Simulation summary

hexagonal molybdenum phosphide (-1.5% strain along the [11-20] axis, no transverse cell relaxation) was studied in PET-OMAD-S (machine-learned potential), where its lowest optical phonon at the zone centre (negative if imaginary) equals 408.6 cm⁻¹.
Within r²SCAN, L12 PdCu3 ((001) biaxial strain, ε = +0.8%) is found to have a lowest optical phonon at the zone centre (negative if imaginary) of 143.7 cm⁻¹.
Within PBEsol, ZB indium phosphide (+1.5% [001] uniaxial strain) is found to have a lowest optical phonon at the zone centre (negative if imaginary) of 292.8 cm⁻¹, a mean lattice thermal conductivity at 300 K of 62.77 W/(m K), a lattice thermal conductivity across the c axis at 300 K of 61.34 W/(m K), a lattice thermal conductivity along the c axis at 300 K of 65.64 W/(m K) and a mean lattice thermal conductivity at 300 K with a single isotope of each element of 63.40 W/(m K). Measurements on InP (F-43m) find a thermal conductivity of 0.68 W/(cm K), or 68 W/(m K) (300 K, n-type). Measurements on InP (zincblende, F-43m) find a thermal conductivity of 0.67 W/(cm K) (300 K, n-type, 7e15 to 2e17 cm-3, macrocrystalline). Measurements on unstrained InP (zincblende, F-43m) find a thermal conductivity of 70 W/(m K) (298 K).
Within PET-MAD-S 1.6 (machine-learned potential), InScAl2O6 (P21/c) (+1% biaxial strain in the (001) plane) is found to have a lowest optical phonon at the zone centre (negative if imaginary) of -79.70 cm⁻¹.
Within PBEsol, WTiCSi (Pmm2) is found to have a lowest optical phonon at the zone centre (negative if imaginary) of 115.7 cm⁻¹.
trigonal Hf2As2S (#164) was studied in PET-OMat-S+D3(BJ) (machine-learned potential), where its lowest optical phonon at the zone centre (negative if imaginary) equals 40.79 cm⁻¹.
MgPbSe2 (R-3m) was studied in PBEsol, where its lowest optical phonon at the zone centre (negative if imaginary) equals 66.71 cm⁻¹, its mean lattice thermal conductivity at 300 K equals 1.644 W/(m K), its lattice thermal conductivity across the c axis at 300 K equals 1.520 W/(m K), its lattice thermal conductivity along the c axis at 300 K equals 1.891 W/(m K) and its mean lattice thermal conductivity at 300 K with a single isotope of each element equals 1.655 W/(m K).
cubic zirconium trialuminide (#221) (using the ZrIr3 cell parameters) was studied in LDA, where its lowest optical phonon at the zone centre (negative if imaginary) equals 250.9 cm⁻¹.
Within PBEsol, cubic GeSiO4 (#216) (under 1.5 GPa) is found to have a lowest optical phonon at the zone centre (negative if imaginary) of -140.3 cm⁻¹ and a mean electronic relative permittivity of 2.165.
orthorhombic NbWO4 (#65) ((001) biaxial strain, ε = +3%) was studied in PBE, where its lowest optical phonon at the zone centre (negative if imaginary) equals 149.9 cm⁻¹.
C15 LuRh2 (Fd-3m) was studied in PET-OMAD-S (machine-learned potential), where its lowest optical phonon at the zone centre (negative if imaginary) equals -33.49 cm⁻¹.
Within PET-OMAD-S (machine-learned potential), tetragonal Al3PAs2 (#119) is found to have a lowest optical phonon at the zone centre (negative if imaginary) of 83.04 cm⁻¹, a mean lattice thermal conductivity at 300 K of 41.03 W/(m K), a lattice thermal conductivity across the c axis at 300 K of 44.80 W/(m K) and a mean lattice thermal conductivity at 300 K with a single isotope of each element of 41.03 W/(m K).
fluorite-type cobalt disilicide (under 5 GPa) was studied in PBEsol, where its lowest optical phonon at the zone centre (negative if imaginary) equals 356.9 cm⁻¹, its electron-phonon coupling constant λ equals 0.362 and its electrons' mean free path at 300 K equals 11.56 nm.
Within PET-OMat-S (machine-learned potential), trigonal GaSbBP3 (#156) is found to have a lowest optical phonon at the zone centre (negative if imaginary) of 46.12 cm⁻¹.
Within PBEsol, rhombohedral InAlN2 (#160) is found to have a lowest optical phonon at the zone centre (negative if imaginary) of 139.3 cm⁻¹, a mean lattice thermal conductivity at 300 K of 79.82 W/(m K), a lattice thermal conductivity across the c axis at 300 K of 88.23 W/(m K), a lattice thermal conductivity along the c axis at 300 K of 63.00 W/(m K) and a mean lattice thermal conductivity at 300 K with a single isotope of each element of 80.66 W/(m K).
LuGa3 (Pm-3m) (+3% uniaxial strain along [111]) was studied in PET-OMat-S (machine-learned potential), where its lowest optical phonon at the zone centre (negative if imaginary) equals 75.70 cm⁻¹.
Within PBE, hcp scandium (-4.5% [0001] uniaxial strain) is found to have a lowest optical phonon at the zone centre (negative if imaginary) of 147.9 cm⁻¹.
Within PBEsol, wurtzite aluminum arsenide (#186) is found to have a lowest optical phonon at the zone centre (negative if imaginary) of 67.02 cm⁻¹, a mean lattice thermal conductivity at 300 K of 61.17 W/(m K), a lattice thermal conductivity across the c axis at 300 K of 60.78 W/(m K), a lattice thermal conductivity along the c axis at 300 K of 61.94 W/(m K) and a mean lattice thermal conductivity at 300 K with a single isotope of each element of 61.17 W/(m K). Measurements on AlAs (F-43m) find a thermal conductivity of 0.91 W/(cm K), or 91 W/(m K). Measurements on AlAs (sphalerite, F-43m) find a thermal conductivity of 84 W/(m K) (300 K). Measurements on AlAs (zincblende, F-43m) find a thermal conductivity of 0.91 W/(cm K) (300 K).
Within r²SCAN, tetragonal HfTiC2 (#141) is found to have a lowest optical phonon at the zone centre (negative if imaginary) of 171.7 cm⁻¹.
fluorite-type barium fluoride was studied in LDA, where its lowest optical phonon at the zone centre (negative if imaginary) equals 203.6 cm⁻¹ and its mean electronic relative permittivity equals 2.458. Experimentally, BaF2 (Fm-3m) has an electronic permittivity of 2.157 (fluorite, 80 K).
Within LDA, tetragonal NbCo2Al (#123) is found to have a lowest optical phonon at the zone centre (negative if imaginary) of 166.5 cm⁻¹.
Zr3Hf (Pm-3m) was studied in revPBE, where its lowest optical phonon at the zone centre (negative if imaginary) equals 98.90 cm⁻¹.
Within PET-OMAD-S (machine-learned potential), Ga2AlP2Sb (I-4m2) is found to have a lowest optical phonon at the zone centre (negative if imaginary) of 66.24 cm⁻¹, a mean lattice thermal conductivity at 300 K of 17.87 W/(m K), a lattice thermal conductivity across the c axis at 300 K of 20.92 W/(m K) and a mean lattice thermal conductivity at 300 K with a single isotope of each element of 18.15 W/(m K).
tetragonal CuCd2GaS4 (#121) ((100) biaxial strain, ε = -3.6%) was studied in PET-MAD-S 1.6 (machine-learned potential), where its lowest optical phonon at the zone centre (negative if imaginary) equals 52.34 cm⁻¹.